First-principles data

Crystal	Symmetry	System	Method	Result
MgYAu2Hg2	P-3m1	on the lattice of MgYAu2Zn2	GGA-PBEsol	lowest zone-centre optic mode frequency (negative when imaginary) 40.44 cm-1
AgHS	Aem2	ε_biax = +0.75% in the (100) plane	r2SCAN+D3(BJ)	lowest zone-centre optic mode frequency (negative when imaginary) 48.13 cm-1
AuBrO2Sr2	R-3m	-	GGA-PBEsol	lowest zone-centre optic mode frequency (negative when imaginary) 52.83 cm-1; lattice thermal conductivity at 300 K, averaged over x, y and z 3.323 W/m-K; basal-plane (⊥ c) lattice thermal conductivity at T = 300 K 3.662 W/m-K; κ_L along the c axis at 300 K 2.645 W/m-K; directionally averaged lattice thermal conductivity at 300 K without isotope scattering 3.341 W/m-K
AlLa2Y	P4/mmm	in the MgLa2Y lattice	GGA-PBEsol	lowest zone-centre optic mode frequency (negative when imaginary) -35.21 cm-1
indium sulfide bromide	C2/m	-	r2SCAN+D3(BJ)	lowest zone-centre optic mode frequency (negative when imaginary) 32.77 cm-1
PRh4Si	R-3m	-	GGA-PBEsol	lowest zone-centre optic mode frequency (negative when imaginary) 144.5 cm-1; ρ_ab (phonon-limited, 300 K) 6.451 μΩ-cm; ρ_ph(300 K) along c 5.904 μΩ-cm; electron-phonon mass enhancement parameter λ 0.302; mean free path l_e of conduction electrons at 300 K 13.09 nm
CuGeSr	P6_3/mmc	ε_biax = +0.8% in the (11-20) plane	PET-MAD-S 1.6 (machine-learned potential)	lowest zone-centre optic mode frequency (negative when imaginary) 69.42 cm-1
Ag2BaSe4Tl	I-42m	-	HSE	lowest zone-centre optic mode frequency (negative when imaginary) 43.67 cm-1
BiO5Sc3Se	P2_1/m	-	MACE-MPA-0 (machine-learned potential)	lowest zone-centre optic mode frequency (negative when imaginary) 51.97 cm-1
Ta3V2W	Cmmm	in the Ta3Nb2W lattice	r²SCAN	lowest zone-centre optic mode frequency (negative when imaginary) 95.88 cm-1
rock-salt TiN	Fm-3m	+1% biaxial strain in the (111) plane	GGA-PBEsol	lowest zone-centre optic mode frequency (negative when imaginary) 517.9 cm-1
ordered Hg0.75Zn0.25Se	R3m	-	Stillinger-Weber (force field)	lowest zone-centre optic mode frequency (negative when imaginary) 30.39 cm-1
AgAsCu2Se4	Pmn2_1	in the AgCu2AsS4 lattice	MACE-MPA-0 (machine-learned potential)	lowest zone-centre optic mode frequency (negative when imaginary) -41.59 cm-1
Cu3Zn2Al	Cmmm	-	GGA-PBEsol	lowest zone-centre optic mode frequency (negative when imaginary) 13.25 cm-1
Pb3PO4F3	P1	-	SevenNet-0 (machine-learned potential)	lowest zone-centre optic mode frequency (negative when imaginary) 26.22 cm-1
CoGaLa2O6	R-3	in the La2InGaO6 lattice	PET-OMat-S (machine-learned potential)	lowest zone-centre optic mode frequency (negative when imaginary) -32.32 cm-1